Q: What does r2SCAN give for a neutral Cr vacancy in monoclinic Cr3Se4 (C2/m) (site 2a at 0 0 0, Cr-rich)?
A: The E_f (unrelaxed) is 0.95 eV and the variation of the total magnetic moment is -6 μ_B.

Q: What does PET-OMat-S (machine-learned potential) give for GeNiSb (R-3m, no. 166) (remark: without LO-TO splitting)?
A: The top zone-centre optical mode is 233 cm^-1.